First-principles data

DFT (r2SCAN) predicts that Co2ZnGa2 (space group P4/mbm) has a colour CIELAB (L*) of 77, a colour CIELAB (a*) of -1, a colour CIELAB (b*) of 7 and a colour CIELAB (C*) of 7.